First-principles data

Within DFT-HSE06, LiMnGe2O6 (C2/c) is found to have a max abs(m) in Mn atomic spheres of 3.28 μB. Electrons in Cs2P3 (Fmmm) was studied in r²SCAN + spin-orbit coupling (remark: The undoped crystal's own electrons and holes change the coefficient by 10 μV/K or more up to 10¹⁸ per cm³ at 900 K, and the second set's often at heavier doping and lower temperature too. Those values hang on the gap, and on giving electrons and holes the same relaxation time. r2SCAN usually makes a gap too narrow. HSE06 gives these bands a gap of 1.37 eV), where its peak relaxation-time-normalized power factor at 300 K equals 7.8 ×10¹⁰ W/(m K² s), its peak relaxation-time-normalized power factor at 600 K equals 18 ×10¹⁰ W/(m K² s) and its peak relaxation-time-normalized power factor at 900 K equals 24 ×10¹⁰ W/(m K² s). Within r²SCAN+rVV10, RbNdMnTe3 (Cmcm) is found to have a ΔE to next VB (same spin) of 0.00 eV. Within DFT-HSE06, CaMn2P2 (I4/mmm) is found to have an optical dielectric constant of 11.5, a refr. index of 3.40, a birefringence of 0.093, a below-gap reflectance of 0.297 and an electronic polarizability of 17.0 Å³ per formula unit.